DFT results

r²SCAN gives tetragonal Ir4Os2Pa2B (I4/mmm) a net magnetic moment of 0.00 μB per formula unit.
r²SCAN predicts that tetragonal Zn2Cd9La (I41/amd) has a net magnetic moment of 0.00 μB per formula unit.
AM05 gives rhombohedral Al2Co4FeW (R-3m) (remark: another spin order may be lower) a net magnetic moment of 6.88 μB per formula unit.
r2SCAN+U gives LiCuO2 (I4/m) a net magnetic moment of 0.00 μB per formula unit.
r²SCAN predicts that orthorhombic Sc12Cu12Sr11BaSe36 (Imm2) has a net magnetic moment of 0.00 μB per formula unit.
r²SCAN predicts that orthorhombic Mo3AlN5 (Pmm2) has a net magnetic moment of 0.00 μB per formula unit.
r²SCAN predicts that cubic TaSc3O6 (Ia-3) has a net magnetic moment of 0.00 μB per formula unit.
r2SCAN+rVV10 predicts that trigonal Ta3SeS5 (P31m) has a net magnetic moment of 0.00 μB per formula unit.
r2SCAN+U predicts that Sr3LaMn2O8 (Amm2) (remark: the magnetic order is undecided) has a net magnetic moment of 7.0 μB per formula unit.
r²SCAN predicts that tetragonal Pt8KSi8 (P422) has a net magnetic moment of 0.00 μB per formula unit.
r²SCAN predicts that cubic PbMgLi2 (Fm-3m) has a net magnetic moment of 0.00 μB per formula unit.
PBEsol predicts that rhombohedral CrZrN2 (R-3m) (remark: another spin order may be lower) has a net magnetic moment of 2.01 μB per formula unit.
r²SCAN gives hexagonal AuZr2N (P63/mmc) a net magnetic moment of 0.00 μB per formula unit.
r²SCAN gives tetragonal ZnIr3VTi (P4/nmm) a net magnetic moment of 0.00 μB per formula unit.
r2SCAN+rVV10 predicts that tetragonal CdAg2SiS4 (I-4) has a net magnetic moment of 0.00 μB per formula unit.
r²SCAN gives Li2CuF4 (P2/c) a net magnetic moment of 0.00 μB per formula unit.
r²SCAN predicts that Y2AgSe (Cmcm) has a net magnetic moment of 0.00 μB per formula unit.
r2SCAN+rVV10 predicts that PO (P-1) has a net magnetic moment of 0.00 μB per formula unit.
LDA+SOC gives TiAgAu (I4mm) a net magnetic moment of 0.19 μB per formula unit.
r²SCAN gives tetragonal Al2CoPt2 (I4/mmm) (remark: other calculations of this phase find no net moment) a net magnetic moment of 1.93 μB per formula unit.
r²SCAN gives hexagonal Al4SiC2 (P63/mmc) a net magnetic moment of 0.00 μB per formula unit.
PBEsol predicts that Sc2CoIn (P4/mmm) (remark: doubtful) has a net magnetic moment of 0.63 μB per formula unit.
r²SCAN gives AgGe2Si21O48 (P1) a net magnetic moment of 1.00 μB per formula unit.
r²SCAN predicts that tetragonal Zr3Si2 (P4/mbm) has a net magnetic moment of 0.00 μB per formula unit.
r²SCAN gives cubic Rb2SeF6 (Fm-3m) a net magnetic moment of 0.00 μB per formula unit.
r²SCAN predicts that K4CuCl5 (P2/c) has a net magnetic moment of 0.00 μB per formula unit.
r²SCAN predicts that orthorhombic CoNbW6Ta2 (Amm2) (remark: another spin order may be lower) has a net magnetic moment of 2.01 μB per formula unit.
r²SCAN gives orthorhombic Rh3Si4 (Pnma) a net magnetic moment of 0.00 μB per formula unit.
r2SCAN+rVV10 gives orthorhombic La4SiBiN (Cmcm) a net magnetic moment of 1.3 μB per formula unit.
PBE predicts that orthorhombic Al4Co6TiTa (Pmm2) (remark: another spin order may be lower) has a net magnetic moment of 3.00 μB per formula unit.
revPBE+D3 predicts that CaIrO3 (Cmcm) (remark: in its own antiferromagnetic order) has a net magnetic moment of 0.00 μB per formula unit.
r²SCAN gives rhombohedral MnCN2 (R-3m) a net magnetic moment of 0.00 μB per formula unit.